First-principles data

DFT-PBEsol run on YFeF₆ [C2/m] (remark: without LO-TO splitting) finished: top zone-centre optical mode = 552 1/cm
r²SCAN with HSE06 band edges run on Be2Sn2As3P [C2], Cr on Sn's site, in the growth that favours it most finished: formation energy with the Fermi level at midgap = 1.50 eV
PET-OMat-S (machine-learned potential) run on GaNbO4 [C2/m], +1.5% uniaxial strain along [100] finished: total energy per atom referenced to zero strain = 1.262 meV atom⁻¹, axial stress under uniaxial loading (tensile positive) = 2.085 GPa
DFT (r2SCAN) run on Li₅RuO₆ [C2/m] finished: Ru 4d orbital occupancy per atom = 5.3, centre of gravity of the occupied Ru 4d states with respect to the Fermi energy = -5.68 eV, O 2p orbital occupancy per atom = 5.0, centre of gravity of the occupied O 2p states with respect to the Fermi energy = -2.75 eV